Simulation summary

At the SevenNet-0 (machine-learned potential) level, monoclinic Cs₂Hg₂Br₂I₃Cl in Pm, monoclinic (uniaxial strain ε = -0.8% along [001]) (remark: doubtful: it relaxed to a cell whose proportions differ from the given one's by over 8%) shows a ΔE vs. the undeformed cell of 0.031 meV atom⁻¹ and a uniaxial stress σ (positive in tension) of -0.024 GPa. According to PET-OMat-S (machine-learned potential), TiAuAl in P63/mmc (+1.5% biaxial strain in the (10-10) plane) has a ΔE vs. the undeformed cell of 4.889 meV atom⁻¹ and an average in-plane stress (tensile positive) of 3.103 GPa.